Calculated properties

| crystal | symmetry | method | remark | net magnetisation [μB per formula unit] |
|---|---|---|---|---|
| Co5 La4 Ru1 | C2 | r2SCAN | - | 0.00 |
| CaCr2O4 | Imma | PBEsol+U | - | 0.00 |
| Co3 Mn3 Ni2 Pt2 | P4mm | r2SCAN | another spin order may be lower | 15.77 |
| Bi5 Mn1 Zr10 | I422 | r2SCAN | - | 0.00 |
| B7 Hf4 Pb1 | P-6m2 | r2SCAN | - | 0.00 |
| Y4P3 | R-3m | optB86b-vdW | - | 0.00 |
| Al2 C3 Pa1 Y1 | Cm | r2SCAN | - | 0.00 |
| MnP-type IrSi | Pnma | revPBE+D3 | - | 0.00 |
| Ni2 Pt1 | P-3m1 | PBE | another spin order may be lower | 1.72 |
| Ge1 La2 Ni1 O6 | P2_1/c | r2SCAN+U | - | 0.00 |
| ZrCoCuIn | F-43m | r2SCAN | - | 0.00 |
| Ba1 Ca1 | P4/mmm | r2SCAN | - | 0.00 |
| ScSn | Cmcm | r2SCAN | - | 0.00 |
| Ba2 Dy1 O6 Sb1 | Fm-3m | MS1 | other calculations of this phase find no net moment | 5.0 |
| Ga2 Ni6 O9 | P-31m | HSE06 | - | 0.00 |
| TiCu2Si2 | I4/mmm | r2SCAN+rVV10 | - | 0.00 |
| 12R-BaFeO3 | R-3m | r2SCAN+U | - | 2.5 |
| InS | P4122 | r2SCAN+rVV10 | - | 0.00 |
| Al2 Ge1 N4 Zn1 | I-42m | HSEsol | - | 0.00 |
| B5 Ir4 | C2/m | PBE | - | 0.00 |
| Cu2 O3 | Fdd2 | r2SCAN+rVV10 | - | 0.00 |
| Co12 Eu2 P7 | P-6 | r2SCAN | - | 21.55 |
| Pr2Pt3 | Cmce | r2SCAN | 4f moments left out | 0.00 |
| Ag2 Te4 W1 | I-42m | r2SCAN+rVV10 | - | 0.00 |
| F9 Mg3 Ni1 Rb1 | P-6c2 | PBE+U | another spin order may be lower | 2.00 |
| KCuTe | P63/mmc | HSE06 | - | 0.00 |
| Ag2 C1 O3 | P2_1/m | HSE06 | - | 0.00 |
| B2 Be1 C2 | Pmmn | r2SCAN+rVV10 | - | 0.00 |
| Ga2ReN3 | P63/mmc | r2SCAN | - | 0.00 |
| Cs2 Ge1 Hg1 Te4 | I-42m | HSEsol | - | 0.00 |
| B2 Co1 Ta1 | Pnma | r2SCAN | - | 0.00 |
| ferroselite (FeSe2) | - | PBEsol | - | 0.00 |